{"compound": "Ag3Al2F9", "space_group": "R-3c", "method": "r2SCAN with spin–orbit coupling", "valence spin splitting [meV]": 0.00, "valence spin splitting coefficient α [eV Å]": 0.00, "conduction spin splitting [meV]": 0.00, "conduction spin splitting coefficient α [eV Å]": 0.00}
{"compound": "C₉H₁₃AgBr₂N₄S", "space_group": "P1̄, #2", "method": "r2SCAN with spin–orbit coupling", "valence spin splitting [meV]": 0.00, "valence spin splitting coefficient α [eV Å]": 0.00, "conduction spin splitting [meV]": 0.00, "conduction spin splitting coefficient α [eV Å]": 0.00}
{"compound": "K₅Cl₄F", "space_group": "I4/mmm, #139", "method": "r2SCAN with spin–orbit coupling", "valence spin splitting [meV]": 0.00, "valence spin splitting coefficient α [eV Å]": 0.00, "conduction spin splitting [meV]": 0.00, "conduction spin splitting coefficient α [eV Å]": 0.00}
{"compound": "(NH₄)₂Cd₃(SO₄)₃(OH)₂·2H₂O", "space_group": "Cmc2₁, #36", "method": "r2SCAN with spin–orbit coupling", "valence spin splitting [meV]": 0.00, "conduction spin splitting [meV]": 0.00}
{"compound": "K5ClF4", "space_group": "R-3m", "method": "r2SCAN with spin–orbit coupling", "valence spin splitting [meV]": 0.00, "valence spin splitting coefficient α [eV Å]": 0.00, "conduction spin splitting [meV]": 0.00, "conduction spin splitting coefficient α [eV Å]": 0.00}
{"compound": "calcium tin sulfide (CaSn₂S₅)", "space_group": "Pmmn, #59", "method": "r2SCAN with spin–orbit coupling", "valence spin splitting [meV]": 0.00, "valence spin splitting coefficient α [eV Å]": 0.00, "conduction spin splitting [meV]": 0.00, "conduction spin splitting coefficient α [eV Å]": 0.00}
{"compound": "calcium selenate", "space_group": "I4₁/amd, #141", "method": "r2SCAN with spin–orbit coupling", "valence spin splitting [meV]": 0.00, "valence spin splitting coefficient α [eV Å]": 0.00, "conduction spin splitting [meV]": 0.00, "conduction spin splitting coefficient α [eV Å]": 0.00}
{"compound": "barium lanthanum indium selenide (BaLa₂In₂Se₇)", "space_group": "Pbam, #55", "method": "r2SCAN with spin–orbit coupling", "valence spin splitting [meV]": 0.00, "valence spin splitting coefficient α [eV Å]": 0.00, "conduction spin splitting [meV]": 0.00, "conduction spin splitting coefficient α [eV Å]": 0.00}
{"compound": "AgMoSbO₆", "space_group": "P3̄1c, #163", "method": "r2SCAN with spin–orbit coupling", "valence spin splitting [meV]": 0.00, "valence spin splitting coefficient α [eV Å]": 0.00, "conduction spin splitting [meV]": 0.00, "conduction spin splitting coefficient α [eV Å]": 0.00}
{"compound": "LiBF4", "space_group": "P3121", "method": "r2SCAN with spin–orbit coupling", "valence spin splitting [meV]": 6, "conduction spin splitting [meV]": 0.00}
{"compound": "calcium cobalt niobium oxide (Ca₂CoNbO₆)", "space_group": "P2₁/c, #14", "method": "r2SCAN with spin–orbit coupling", "valence spin splitting [meV]": 0.00, "valence spin splitting coefficient α [eV Å]": 0.00, "conduction spin splitting [meV]": 0.00, "conduction spin splitting coefficient α [eV Å]": 0.00}
{"compound": "Ca4TiSn3Si4O20", "space_group": "P-1", "method": "r2SCAN with spin–orbit coupling", "valence spin splitting [meV]": 0.00, "valence spin splitting coefficient α [eV Å]": 0.00, "conduction spin splitting [meV]": 0.00, "conduction spin splitting coefficient α [eV Å]": 0.00}
{"compound": "cesium thallium lead chloride (CsTlPb₂Cl₆)", "space_group": "Amm2, #38", "method": "r2SCAN with spin–orbit coupling", "valence spin splitting [meV]": 0.00, "valence spin splitting coefficient α [eV Å]": 0.08, "conduction spin splitting [meV]": 39, "conduction spin splitting coefficient α [eV Å]": 0.55}
{"compound": "Cd(H₂PO₄)₂·2H₂O", "space_group": "P2₁/c, #14", "method": "r2SCAN with spin–orbit coupling", "valence spin splitting [meV]": 0.00, "valence spin splitting coefficient α [eV Å]": 0.00, "conduction spin splitting [meV]": 0.00, "conduction spin splitting coefficient α [eV Å]": 0.00}
{"compound": "NaSr₄Sb₃O₁₂", "space_group": "P2₁/c, #14", "method": "r2SCAN with spin–orbit coupling", "valence spin splitting [meV]": 0.00, "valence spin splitting coefficient α [eV Å]": 0.00, "conduction spin splitting [meV]": 0.00, "conduction spin splitting coefficient α [eV Å]": 0.00}
{"compound": "strontium lutetium silver sulfide (SrLuAgS₃)", "space_group": "C2/m, #12", "method": "r2SCAN with spin–orbit coupling", "valence spin splitting [meV]": 0.00, "valence spin splitting coefficient α [eV Å]": 0.00, "conduction spin splitting [meV]": 0.00, "conduction spin splitting coefficient α [eV Å]": 0.00}
{"compound": "SrCa₂(PO₄)₂", "space_group": "R3̄m, #166", "method": "r2SCAN with spin–orbit coupling", "valence spin splitting [meV]": 0.00, "valence spin splitting coefficient α [eV Å]": 0.00, "conduction spin splitting [meV]": 0.00, "conduction spin splitting coefficient α [eV Å]": 0.00}
{"compound": "BaAsSe₂", "space_group": "C2, #5", "method": "r2SCAN with spin–orbit coupling", "valence spin splitting [meV]": 9, "valence spin splitting coefficient α [eV Å]": 0.14, "conduction spin splitting [meV]": 0.00, "conduction spin splitting coefficient α [eV Å]": 0.11}
{"compound": "cubic YOF", "space_group": "F-43m", "method": "r2SCAN with spin–orbit coupling", "valence spin splitting [meV]": 29, "conduction spin splitting [meV]": 0.00}
{"compound": "bismuth iridium chloride (BiIrCl₆)", "space_group": "C2, #5", "method": "r2SCAN with spin–orbit coupling", "valence spin splitting [meV]": 360, "conduction spin splitting [meV]": 130}
{"compound": "C₉H₁₁FN₂O₅", "space_group": "P2₁, #4", "method": "r2SCAN with spin–orbit coupling", "valence spin splitting [meV]": 0.00, "conduction spin splitting [meV]": 0.00}
{"compound": "magnesium gallium telluride (MgGa₂Te₄)", "space_group": "R3̄m, #166", "method": "r2SCAN with spin–orbit coupling", "valence spin splitting [meV]": 0.00, "valence spin splitting coefficient α [eV Å]": 0.00, "conduction spin splitting [meV]": 0.00, "conduction spin splitting coefficient α [eV Å]": 0.00}
{"compound": "C₂₄H₃₈Br₂NiO₂P₂", "space_group": "P1̄, #2", "method": "r2SCAN with spin–orbit coupling", "valence spin splitting [meV]": 0.00, "valence spin splitting coefficient α [eV Å]": 0.00, "conduction spin splitting [meV]": 0.00, "conduction spin splitting coefficient α [eV Å]": 0.00}
{"compound": "Ta3TeBr7", "space_group": "Cm", "method": "r2SCAN with spin–orbit coupling", "valence spin splitting [meV]": 18, "conduction spin splitting [meV]": 19, "conduction spin splitting coefficient α [eV Å]": 0.21}